Simulation summary

Crystal & Symmetry & Functional & E$_{g}$^dir (evGW₀) [eV] & observed \\
\hline
zinc germanium phosphide & P-4m2 & evGW0 from r2SCAN & 1.28 & ZnGeP2 (chalcopyrite, I-42d): smallest direct gap = 2.37 eV (298 K) \\